{"compound": "non-crystalline AlHfON (34.3 at.% Al, 9.1 at.% Hf, 30.6 at.% O and 26 at.% N)", "method": "r2SCAN+rVV10", "remark": "a learned potential made the glass", "volumetric mass density [g/cc]": 4.95}
{"compound": "lanthanum silver zinc arsenide LaAgZnAs2", "space_group": "P3m1", "system": "(11-20) slab, LaAgZnAs2-terminated, with LaAgZnAs2 beneath", "method": "DFT-r2SCAN", "direction-averaged surface stress (tensile positive) [N/m]": 0.6}
{"compound": "NbZn15", "space_group": "P-6m2", "method": "DFT-r2SCAN", "N_4d(EF) of Nb in states/(eV·Nb atom)": 1.71, "N_3d(EF) of Zn in states/(eV·Zn atom)": 0.012}
{"compound": "orthorhombic AlAgO2", "system": "holes", "method": "HSE06 + spin-orbit coupling", "Seebeck coefficient (1e+18 cm⁻³ doping, 600 K) [μV K⁻¹]": 793, "Seebeck coefficient (1e+19 cm⁻³ doping, 600 K) [μV K⁻¹]": 595, "Seebeck coefficient (1e+20 cm⁻³ doping, 600 K) [μV K⁻¹]": 398, "Seebeck coefficient (1e+21 cm⁻³ doping, 600 K) [μV K⁻¹]": 210}
{"compound": "Zn2Co6CN", "space_group": "P4/mmm", "method": "DFT-r2SCAN", "V/N [Å³/atom]": 10.3}
{"compound": "rubidium potassium protactinium chloride RbKPaCl6", "space_group": "P-31c", "method": "r2SCAN+rVV10 shifted to the HSE06 gap", "ordinary index no at 589 nm (E ⊥ c)": 1.60, "index of refraction for c-polarized light (589 nm)": 1.58}
{"compound": "BaAu2SnSeS3", "space_group": "P1", "method": "GW (G0W0@r2SCAN)", "calculated VBM–CBM gap [eV]": 2.07}
{"compound": "Sr3Zn", "space_group": "P4/mmm", "system": "+3% biaxial strain in the (001) plane", "method": "DFT-r2SCAN", "V/N [Å³/atom]": 43.2}
{"compound": "Rb4MgF6", "space_group": "R-3c", "method": "DFT-r2SCAN", "electron effective mass in the ab plane [m_0]": 0.56, "effective electron mass in the c direction [m_0]": 0.57}
{"compound": "amorphous Ge13Se50Te37", "method": "r2SCAN+rVV10", "remark": "a learned potential made the glass", "mean Born effective charge of germanium [e]": 2.54, "mean Born effective charge of selenium [e]": -1.06, "mean Born effective charge of tellurium [e]": 0.55}
{"compound": "potassium lithium lead fluoride KLiPbF6", "space_group": "P-31c", "method": "DFT-r2SCAN", "mh (∥ ab) [m_0]": 16}
{"compound": "CsK2RhO4", "space_group": "I-42m", "method": "DFT-r2SCAN", "me* [m_0]": 7.00}
{"compound": "Na3ThP3O11", "space_group": "P-1", "method": "DFT-r2SCAN", "strongest IR peak position [cm^-1]": 900, "IIR of the strongest band [km/mol]": 1628, "IR intensity summed over all modes [km/mol]": 12222, "maximum polar-mode LO frequency ωLO [cm^-1]": 1234}
{"compound": "tantalum nickel carbide Ta4Ni2C", "space_group": "Fd-3m", "method": "DFT-r2SCAN", "remark": "metallic, and in good metals electrons carry most of the heat", "B/G ratio": 2.13, "vl [km s⁻¹]": 5.24, "shear wave velocity [km s⁻¹]": 2.82, "vm [km s⁻¹]": 3.15, "Debye temperature TD [K]": 389, "minimal lattice thermal conductivity (k_min) [W/m-K]": 1.0}
{"compound": "yttrium titanium iridium silicide Y2TiIr4Si3", "space_group": "P-4m2", "method": "DFT-r2SCAN", "Vzz at the Y nucleus [×10²¹ V/m²]": 4.02, "electric field gradient asymmetry η at the yttrium nucleus": 0.03, "Vzz at the Ti nucleus [×10²¹ V/m²]": 1.71, "electric field gradient asymmetry η at the titanium nucleus": 0.00, "magnitude of e²qQ/h at the Ti site [MHz]": 10.2, "highest-frequency Ti NQR line [MHz]": 2.19}
{"compound": "intermetallic MnCuZnGa", "space_group": "Pmmm", "method": "DFT-r2SCAN", "bulk modulus K [GPa]": 110}